{"compound": "VMoSi", "space_group": "F-43m", "system": "on the lattice of VCoSi", "method": "DFT-PBE", "DOS within ~0.2 eV of E_F [states/eV per atom]": 0.623, "average band velocity magnitude at E_F [10⁵ m/s]": 3.876, "spin polarisation of the electronic states near the Fermi level [%]": 27.18, "maximum local spin moment [μB]": 1.228}
{"compound": "cubic intermetallic AuIn₂", "space_group": "Fm3̄m, no. 225", "system": "at 3 GPa", "method": "DFT-PBEsol", "DOS within ~0.2 eV of E_F [states/eV per atom]": 0.331, "average band velocity magnitude at E_F [10⁵ m/s]": 11.65, "G_VRH [GPa]": 24.42, "aggregate Young's modulus Y (VRH) [GPa]": 67.09, "c11 [GPa]": 115.1, "c12 [GPa]": 75.13}
{"compound": "hexagonal CN₂Ta₂W", "space_group": "P6̄m2, no. 187", "method": "WC", "DOS within ~0.2 eV of E_F [states/eV per atom]": 0.273}
{"compound": "Heusler Pd₂ScSn", "space_group": "Fm3̄m, no. 225", "method": "DFT (LDA)", "DOS within ~0.2 eV of E_F [states/eV per atom]": 0.481, "average band velocity magnitude at E_F [10⁵ m/s]": 4.911}
{"compound": "AlB2-type B₂Sc", "system": "+2.25% shear strain between [11-20] and [1-100]", "method": "DFT-PBEsol", "DOS within ~0.2 eV of E_F [states/eV per atom]": 0.307, "average band velocity magnitude at E_F [10⁵ m/s]": 6.059, "Drude plasma energy ħω_p averaged over directions [eV]": 5.698, "⟨ρλ⟩ (orientational average) [10⁻¹⁶ Ω m²]": 9.541, "strain energy [meV atom⁻¹]": 3.586, "tangential stress [GPa]": 5.224}
{"compound": "Ti", "system": "film, in (112̄0) orientation,, about 7 Å thick, with Ta for the outermost Ti", "method": "DFT-PBE", "DOS within ~0.2 eV of E_F [states/eV per atom]": 1.420}
{"compound": "cubic intermetallic TiNbMoAl", "space_group": "F4̄3m, no. 216", "system": "on the lattice of TiNbMoRu", "method": "DFT-r2SCAN", "remark": "doubtful", "DOS within ~0.2 eV of E_F [states/eV per atom]": 0.270}
{"compound": "rhombohedral intermetallic Li₅Zr₂", "space_group": "R3̄m, no. 166", "method": "DFT-PBEsol", "DOS within ~0.2 eV of E_F [states/eV per atom]": 0.720, "G_VRH [GPa]": 13.31, "aggregate Young's modulus Y (VRH) [GPa]": 34.18, "c11 [GPa]": 49.87, "c12 [GPa]": 15.55, "c13 [GPa]": 13.94}
{"compound": "tetragonal hafnium ruthenium nitride (Hf₄RuN₅)", "space_group": "I4/mmm, no. 139", "method": "DFT-PBEsol", "DOS within ~0.2 eV of E_F [states/eV per atom]": 0.341}
{"compound": "WGeC2", "space_group": "P3m1", "system": "on the lattice of WSiC2", "method": "DFT-PBEsol", "DOS within ~0.2 eV of E_F [states/eV per atom]": 0.226, "average band velocity magnitude at E_F [10⁵ m/s]": 5.460, "Drude plasma energy ħω_p averaged over directions [eV]": 4.094, "intraband plasma frequency ω_p (E ∥ ab) [eV]": 3.962, "intraband plasma energy for polarisation parallel to the c axis [eV]": 4.346, "⟨ρλ⟩ (orientational average) [10⁻¹⁶ Ω m²]": 17.68}
{"compound": "trigonal intermetallic AgAuSn₂", "space_group": "P3̄m1, no. 164", "method": "DFT-r2SCAN", "DOS within ~0.2 eV of E_F [states/eV per atom]": 0.352, "average band velocity magnitude at E_F [10⁵ m/s]": 10.54, "G_VRH [GPa]": 20.84, "aggregate Young's modulus Y (VRH) [GPa]": 56.99, "c11 [GPa]": 95.74, "c12 [GPa]": 70.20}
{"compound": "AlB2-type B₂Y", "system": "-3.6% biaxial strain in the (0001) plane", "method": "WC", "DOS within ~0.2 eV of E_F [states/eV per atom]": 0.377, "average band velocity magnitude at E_F [10⁵ m/s]": 5.780, "strain energy [meV atom⁻¹]": 40.12, "average of the two in-plane principal stresses (tension taken as positive) [GPa]": -15.42}